Calculated properties

ScHfInGa (P4mm); r²SCAN; DOS at the Fermi level: 0.68 per eV per atom
Hf$_8$C$_4$N (R$\bar{3}$m); r²SCAN; DOS at the Fermi level: 0.34 per eV per atom
LaZrIn$_2$ (Pmmm); r²SCAN; DOS at the Fermi level: 0.58 per eV per atom
AgAu$_6$Zn$_2$ (P$\bar{6}$2m); r²SCAN; DOS at the Fermi level: 0.25 per eV per atom
Ga2TiHf (I41md, #109); r²SCAN; DOS at the Fermi level: 0.35 per eV per atom
BaAcMnO4 (I4mm); r2SCAN+U; DOS at the Fermi level: 0.13 per eV per atom
HfMnGe (I4/mmm); r²SCAN; DOS at the Fermi level: 0.62 per eV per atom
Sr3ZnAl4 (Pmmn); r²SCAN; DOS at the Fermi level: 0.24 per eV per atom
Ti$_6$PtZn$_5$ (Cmmm); r²SCAN; DOS at the Fermi level: 0.55 per eV per atom
Zr$_6$IrC$_4$ (Cmcm); r²SCAN; DOS at the Fermi level: 0.25 per eV per atom
Ti$_2$VGa$_2$ (P4/mbm); r²SCAN; DOS at the Fermi level: 0.43 per eV per atom
Ba$_3$SrNi (Cc); r2SCAN+rVV10; DOS at the Fermi level: 0.66 per eV per atom